Calculated properties

Task: estimate the r2SCAN + spin-orbit coupling result for holes in ZnInGaO4 (space group R3m).
Answer: Seebeck coefficient (1e+18 cm⁻³ doping, 900 K) 787 μV K⁻¹, Seebeck coefficient (1e+19 cm⁻³ doping, 900 K) 589 μV K⁻¹, Seebeck coefficient (1e+20 cm⁻³ doping, 900 K) 391 μV K⁻¹ and Seebeck coefficient (1e+21 cm⁻³ doping, 900 K) 200 μV K⁻¹

Q: What does r2SCAN + spin-orbit coupling give for conduction electrons in monoclinic Bi<sub>2</sub>O<sub>7</sub>Te<sub>2</sub> (space group C2/m, #12)?
A: The Seebeck coefficient (1e+18 cm⁻³ doping, 900 K) is -759 μV K⁻¹, the Seebeck coefficient (1e+19 cm⁻³ doping, 900 K) is -561 μV K⁻¹, the Seebeck coefficient (1e+20 cm⁻³ doping, 900 K) is -364 μV K⁻¹ and the Seebeck coefficient (1e+21 cm⁻³ doping, 900 K) is -173 μV K⁻¹.

Q: What does HSE06 + spin-orbit coupling give for electrons in BaAl2O4 (space group P6322)?
A: The Seebeck coefficient (1e+18 cm⁻³ doping, 900 K) is -535 μV K⁻¹, the Seebeck coefficient (1e+19 cm⁻³ doping, 900 K) is -338 μV K⁻¹ and the Seebeck coefficient (1e+20 cm⁻³ doping, 900 K) is -157 μV K⁻¹.

Task: estimate the HSE06 + spin-orbit coupling result for electrons in Ca2MgBi2 (space group Cmc21).
Answer: Seebeck coefficient (1e+18 cm⁻³ doping, 900 K) -41 μV K⁻¹, Seebeck coefficient (1e+19 cm⁻³ doping, 900 K) -174 μV K⁻¹ and Seebeck coefficient (1e+20 cm⁻³ doping, 900 K) -147 μV K⁻¹

Q: What does r2SCAN + spin-orbit coupling give for conduction electrons in orthorhombic CsSCN (caesium thiocyanate) (space group Pnma, #62)?
A: The Seebeck coefficient (1e+18 cm⁻³ doping, 900 K) is -750 μV K⁻¹, the Seebeck coefficient (1e+19 cm⁻³ doping, 900 K) is -552 μV K⁻¹, the Seebeck coefficient (1e+20 cm⁻³ doping, 900 K) is -354 μV K⁻¹ and the Seebeck coefficient (1e+21 cm⁻³ doping, 900 K) is -165 μV K⁻¹.

Task: estimate the HSE06 + spin-orbit coupling result for electrons in KAsO2 (space group Pbcm).
Answer: Seebeck coefficient (1e+18 cm⁻³ doping, 900 K) -826 μV K⁻¹, Seebeck coefficient (1e+19 cm⁻³ doping, 900 K) -627 μV K⁻¹, Seebeck coefficient (1e+20 cm⁻³ doping, 900 K) -429 μV K⁻¹ and Seebeck coefficient (1e+21 cm⁻³ doping, 900 K) -232 μV K⁻¹

Task: estimate the r2SCAN + spin-orbit coupling result for holes in HgGa4As4S (space group R3m) (remark: The undoped crystal's own electrons and holes change the coefficient by 10 μV/K or more up to 10¹⁸ per cm³ at 900 K, and the second set's often at heavier doping and lower temperature too. Those values hang on the gap, and on giving electrons and holes the same relaxation time. r2SCAN usually makes a gap too narrow. HSE06 gives these bands a gap of 1.01 eV).
Answer: Seebeck coefficient (1e+18 cm⁻³ doping, 900 K) 266 μV K⁻¹, Seebeck coefficient (1e+19 cm⁻³ doping, 900 K) 391 μV K⁻¹, Seebeck coefficient (1e+20 cm⁻³ doping, 900 K) 221 μV K⁻¹ and Seebeck coefficient (1e+21 cm⁻³ doping, 900 K) 101 μV K⁻¹

Task: estimate the HSE06 + spin-orbit coupling result for holes in K3ScV2O8 (space group P-3m1).
Answer: Seebeck coefficient (1e+18 cm⁻³ doping, 900 K) 848 μV K⁻¹, Seebeck coefficient (1e+19 cm⁻³ doping, 900 K) 650 μV K⁻¹, Seebeck coefficient (1e+20 cm⁻³ doping, 900 K) 451 μV K⁻¹ and Seebeck coefficient (1e+21 cm⁻³ doping, 900 K) 253 μV K⁻¹